Simulation summary

Compound & Symmetry & Theory & Remark & Result \\
\hline
CsBH4 & F-43m & rev-vdW-DF2 & - & conventional cell volume 381.4 Å³; number of formula units Z 4 \\
orthorhombic ScGaO$_3$ & #62 & r2SCAN+rVV10 & - & conventional cell volume 233.2 Å³; number of atoms in the cell 20 \\
orthorhombic AgGeNO & #59 & DFT-PBEsol & - & conventional cell volume 93.12 Å³; number of formula units Z 2; volume per atom 11.64 Å³ \\
monoclinic Sr$_5$CaSSe$_3$Te$_2$ & #8 & DFT (r2SCAN) & - & conventional cell volume 766.7 Å³; number of formula units Z 2; volume per atom 31.94 Å³ \\
trigonal PbGe$_8$Si$_3$ & #156 & HSEsol & - & conventional cell volume 274.1 Å³; number of formula units Z 1 \\
orthorhombic InAsO$_4$ & #65 & PET-OMAD-S (machine-learned potential) & - & conventional cell volume 135.5 Å³; number of formula units Z 2 \\
rhombohedral Mn$_3$NiTi$_2$O$_8$ & #166 & SevenNet-0 (machine-learned potential) & not the ground state & conventional cell volume (hexagonal axes) 488.2 Å³; number of atoms in the cell 42 \\
trigonal CaGeSeO$_6$ & #149 & DFT (r2SCAN) & - & conventional cell volume (9 atoms) 104.4 Å³ \\
tetragonal YHfRh$_2$ & #123 & DFT (r2SCAN) & - & conventional cell volume (Z = 1) 74.56 Å³ \\
ZrCrGaC & P3m1 & MACE-MPA-0 (machine-learned potential) & - & conventional cell volume 221.3 Å³; number of atoms in the cell 16; volume per atom 13.83 Å³ \\
monoclinic Mg$_2$TeO$_5$ & #15 & DFT (r2SCAN) & - & conventional cell volume 352.6 Å³; number of atoms in the cell 32; volume per atom 11.02 Å³ \\
hexagonal ordered Ta$_{0.5}$Nb$_{0.5}$C & #187 & DFT-PBEsol & - & conventional cell volume 45.27 Å³; number of atoms in the cell 4 \\
triclinic Cu$_3$SnO$_5$ & #1 & r2SCAN+rVV10 & - & conventional cell volume (18 atoms) 194.0 Å³ \\
tetragonal BaRuAs & #129 & PET-OMat-S (machine-learned potential) & - & conventional cell volume (6 atoms) 178.5 Å³ \\
hexagonal Mg$_7$Ga & #187 & DFT (r2SCAN) & - & conventional cell volume (8 atoms) 174.0 Å³; volume per atom 21.75 Å³ \\
trigonal LaYCu$_2$O$_4$ & #164 & DFT-PBEsol & - & conventional cell volume (Z = 1) 131.2 Å³; volume per atom 16.40 Å³ \\